{"compound": "beta-trilithium tantalate", "system": "n-type carriers", "method": "HSE06 with spin–orbit coupling", "highest power factor over relaxation time (300 K) [×10¹⁰ W/(m K² s)]": 11, "highest power factor over relaxation time (600 K) [×10¹⁰ W/(m K² s)]": 19, "highest power factor over relaxation time (900 K) [×10¹⁰ W/(m K² s)]": 21}
{"compound": "monoclinic CsS3SbSn", "space_group": "P2_1/m", "method": "r2SCAN+rVV10", "field gradient Vzz (Sb) [×10²¹ V/m²]": -29.2, "field gradient's asymmetry (Sb)": 0.01, "quadrupole coupling size (Sb) [MHz]": 383, "highest NQR line (Sb) [MHz]": 115}